Simulation summary

Q: What does DFT (PBEsol) give for Zn$_{2}$MgSe$_{2}$Te (P3m1)?
A: The unit cell volume (6 atoms) is 153.4 Å³.

Task: estimate the DFT (r2SCAN) result for cadmium chromate (Cmcm).
Answer: unit-cell volume (Z = 4) 343.9 Å³

Task: estimate the DFT (PBEsol) result for Al$_{3}$As$_{2}$Sb (P3m1).
Answer: unit cell volume 149.8 Å³ and number of formula units Z 1

Task: estimate the DFT (r2SCAN) result for BiIn$_{6}$TlCu$_{2}$ (P4mm).
Answer: volume of the conventional unit cell (Z = 1) 249.1 Å³

Task: estimate the TM result for BiCdRbBr$_{6}$ (P312).
Answer: unit cell volume (9 atoms) 338.5 Å³ and volume per atom 37.61 Å³

Task: estimate the DFT (r2SCAN) result for boron oxide-II.
Answer: volume of the conventional unit cell (Z = 4) 149.0 Å³

Task: estimate the DFT (r2SCAN) result for Ca$_{4}$Cl$_{5}$F$_{3}$ (P-43m).
Answer: cell volume V 253.0 Å³ and number of atoms in the cell 12

Q: What does DFT (r2SCAN) give for MoTa$_{2}$CN$_{2}$ (Amm2)?
A: The unit cell volume (12 atoms) is 136.6 Å³.

Q: What does DFT-LDA give for GaInSb$_{2}$ (P3m1)?
A: The cell volume V (4 atoms) is 121.6 Å³.

Task: estimate the DFT (r2SCAN) result for ZnSc2S4 (Fd-3m).
Answer: volume of the unit cell (56 atoms) 1155 Å³

Q: What does PET-OMat-S (machine-learned potential) give for lutetium scandate (P2$_{1}$/m)?
A: The volume of the unit cell (Z = 2) is 121.8 Å³ and the volume per atom is 12.18 Å³.

Q: What does HISS+SOC give for Au$_{5}$Ca (F-43m)?
A: The unit cell volume is 470.6 Å³ and the number of formula units Z is 4.